Calculated properties

Q: What does r2SCAN+rVV10 give for monoclinic FeMnCsTe$_3$ [C2/m]?
A: The volume of the conventional unit cell (24 atoms) is 818.9 Å³.

Q: What does HSE give for orthorhombic WMoO$_5$ [Amm2]?
A: The unit cell volume (14 atoms) is 181.2 Å³ and the volume per atom is 12.95 Å³.